When K2HCl in P4/mmm (temperature: 600, doping: 21) is calculated with a constant relaxation time in r2SCAN with spin-orbit coupling, the thermoelectric power for 10²¹ electrons/cm³ at 600 K assuming a constant relaxation time is -88 μV/K and the S (p-type, 10²¹ cm⁻³, 600 K, constant τ) is 227 μV/K.